{"compound": "wurtzite ZnSe(112̄0) surface", "system": "10.1-Å-thick slab", "method": "DFT-PBE", "E_vac − E_CBM [eV]": 3.88, "expt.": "ZnSe (F-43m): surface electron affinity = 4.09 eV (approximate value)"}